DFT results

Task: estimate the DFT-r2SCAN result for GaIrRhSc (space group F-43m, no. 216).
Answer: real part of the dielectric constant at a wavelength of 633 nm -3.4 and imaginary part of the dielectric constant at a wavelength of 633 nm 20

Task: estimate the DFT-r2SCAN result for Sc2MgPd (space group P4/mmm).
Answer: real part of the dielectric constant at a wavelength of 633 nm -5.5 and imaginary part of the dielectric constant at a wavelength of 633 nm 12

Task: estimate the DFT-r2SCAN result for Al2CuV (space group P4/mmm, no. 123).
Answer: real part of the dielectric constant at a wavelength of 633 nm 6.6 and imaginary part of the dielectric constant at a wavelength of 633 nm 18

Task: estimate the DFT-r2SCAN result for RuBe2 (space group P63/mmc).
Answer: real part of the dielectric constant at a wavelength of 633 nm -7.5 and imaginary part of the dielectric constant at a wavelength of 633 nm 32

Q: What does DFT-r2SCAN give for filled skutterudite Fe4TbP12?
A: The real part of the dielectric constant at a wavelength of 633 nm is 23 and the imaginary part of the dielectric constant at a wavelength of 633 nm is 15.

Q: What does DFT-r2SCAN give for InMgLa2N (space group P4/mmm, no. 123)?
A: The real part of the dielectric constant at a wavelength of 633 nm is 1.9 and the imaginary part of the dielectric constant at a wavelength of 633 nm is 19.

Q: What does DFT-r2SCAN give for VMoIrSi (space group F-43m)?
A: The real part of the dielectric constant at a wavelength of 633 nm is 32 and the imaginary part of the dielectric constant at a wavelength of 633 nm is 38.

Q: What does DFT-r2SCAN give for ZnRuMn2N (space group P4/mmm, no. 123)?
A: The real part of the dielectric constant at a wavelength of 633 nm is 3.7 and the imaginary part of the dielectric constant at a wavelength of 633 nm is 29.

Q: What does DFT-r2SCAN give for Cu6InGe (space group Pmm2)?
A: The real part of the dielectric constant at a wavelength of 633 nm is -5.7 and the imaginary part of the dielectric constant at a wavelength of 633 nm is 8.1.

Q: What does DFT-r2SCAN give for Al2Au2Sr (space group P4/nmm, no. 129)?
A: The real part of the dielectric constant at a wavelength of 633 nm is -11 and the imaginary part of the dielectric constant at a wavelength of 633 nm is 15.

Q: What does DFT-r2SCAN give for Sn3Zr5Te (space group P63/mcm, no. 193)?
A: The real part of the dielectric constant at a wavelength of 633 nm is 0.32 and the imaginary part of the dielectric constant at a wavelength of 633 nm is 18.

Q: What does DFT-r2SCAN give for Pd8GeBi2 (space group Immm, no. 71)?
A: The real part of the dielectric constant at a wavelength of 633 nm is -5.6 and the imaginary part of the dielectric constant at a wavelength of 633 nm is 17.

Task: estimate the DFT-r2SCAN result for Ga2Ni2Ca (space group I4/mmm, no. 139).
Answer: real part of the dielectric constant at a wavelength of 633 nm -7.5 and imaginary part of the dielectric constant at a wavelength of 633 nm 13

Task: estimate the DFT-r2SCAN result for IrTiY (space group P4/nmm, no. 129).
Answer: real part of the dielectric constant at a wavelength of 633 nm -2.4 and imaginary part of the dielectric constant at a wavelength of 633 nm 16

Q: What does DFT-r2SCAN give for AlAu5Mg (space group P4/mmm, no. 123)?
A: The real part of the dielectric constant at a wavelength of 633 nm is -20 and the imaginary part of the dielectric constant at a wavelength of 633 nm is 10.

Q: What does DFT-r2SCAN give for Al6HfSc2 (space group P6/mmm, no. 191)?
A: The real part of the dielectric constant at a wavelength of 633 nm is 4.7 and the imaginary part of the dielectric constant at a wavelength of 633 nm is 19.

Task: estimate the DFT-r2SCAN result for Nb2Lu2O7 (space group Fd-3m, no. 227).
Answer: real part of the dielectric constant at a wavelength of 633 nm 5.3 and imaginary part of the dielectric constant at a wavelength of 633 nm 2.1

Task: estimate the DFT-r2SCAN result for AlZn3Ag4 (space group P4/mmm, no. 123).
Answer: real part of the dielectric constant at a wavelength of 633 nm -12 and imaginary part of the dielectric constant at a wavelength of 633 nm 18

Q: What does DFT-r2SCAN give for Sc2Y3S7 (space group Cm, no. 8)?
A: The real part of the dielectric constant at a wavelength of 633 nm is 4.9 and the imaginary part of the dielectric constant at a wavelength of 633 nm is 0.89.

Task: estimate the DFT-r2SCAN result for Zn3CuNi2Hf3 (space group P-62m, no. 189).
Answer: real part of the dielectric constant at a wavelength of 633 nm 7.2 and imaginary part of the dielectric constant at a wavelength of 633 nm 29

Q: What does r²SCAN+rVV10 give for GaInTe (space group P3m1, no. 156)?
A: The real part of the dielectric constant at a wavelength of 633 nm is -17 and the imaginary part of the dielectric constant at a wavelength of 633 nm is 50.

Task: estimate the DFT-r2SCAN result for PdIr3Ca2As4 (space group P-4m2, no. 115).
Answer: real part of the dielectric constant at a wavelength of 633 nm -5.1 and imaginary part of the dielectric constant at a wavelength of 633 nm 9.9

Task: estimate the DFT-r2SCAN result for Ca3GaSn12 (space group P4/mmm).
Answer: real part of the dielectric constant at a wavelength of 633 nm -34 and imaginary part of the dielectric constant at a wavelength of 633 nm 21

Task: estimate the r²SCAN+rVV10 result for Sb3Te2S (space group P-3m1, no. 164).
Answer: real part of the dielectric constant at a wavelength of 633 nm 21 and imaginary part of the dielectric constant at a wavelength of 633 nm 37